Computed values

Compound & Symmetry & Method & Remark & Average electron effective mass [m_e] & expt. \\
\hline
platinum(IV) pyrophosphate & No. 14 & DFT-r2SCAN & - & 0.92 & - \\
ZnInGaTeSe$_3$ & No. 1 & r2SCAN+rVV10 & - & 0.17 & - \\
Ca$_3$In$_3$Sn$_2$VO$_{14}$ & No. 150 & DFT-PBEsol & doubtful & 0.89 & - \\
LaPuO2Br2 & P4mm & r2SCAN+rVV10 & - & 5.50 & - \\
RbNa$_2$InBr$_4$ & No. 10 & r2SCAN+rVV10 & - & 0.75 & - \\
ZrSnO$_3$ & No. 148 & r2SCAN+rVV10 & - & 1.40 & - \\
NaLiZnTe$_2$ & No. 156 & mTASK & - & 0.20 & - \\
Sr$_4$BiO(PO$_4$)$_3$ & No. 11 & DFT-r2SCAN & - & 2.80 & - \\
lead monosulfide & No. 160 & rVV10 & - & 0.83 & PbS (Fm-3m): electron mass = 0.1 m_e \\
Sm$_3$Tb(PO$_4$)$_4$ & No. 8 & DFT-r2SCAN & - & 2.10 & - \\
SrCaHf2O6 & Pmc21 & LMBJ & - & 0.89 & - \\
Y$_2$ZnSnN$_4$ & No. 6 & DFT-r2SCAN & - & 0.13 & - \\
BaMo$_3$(BO$_3$)$_4$ & No. 5 & r2SCAN+U & - & 4.50 & - \\
C12H4N2S2 & P-1 & r2SCAN+rVV10 & - & 2.00 & - \\
Cs2HgGeCl6 & Fm-3m & HSE12 & - & 0.25 & - \\
LiTbO$_2$ & No. 62 & DFT-r2SCAN & - & 1.10 & - \\
ScGaAl$_2$N$_4$ & No. 156 & DFT (LDA) & - & 0.91 & - \\
NaCu$_2$PSe$_4$ & No. 121 & DFT-r2SCAN & - & 0.22 & - \\
GaAl$_4$PAs$_4$ & No. 44 & r2SCAN-L & doubtful & 0.29 & - \\
C$_9$H$_{15}$NO$_2$ & No. 1 & r2SCAN+rVV10 & - & 5.40 & - \\
MgPbP2O8 & C2/m & DFT-PBEsol & - & 0.68 & - \\
Rb$_4$HICl$_2$ & No. 65 & DFT-PBEsol & doubtful & 0.82 & - \\
TlAuH2F8 & P-1 & r2SCAN+rVV10 & - & 0.68 & - \\
Nb$_2$Pd$_3$S$_8$ & No. 55 & DFT-r2SCAN & - & 0.88 & - \\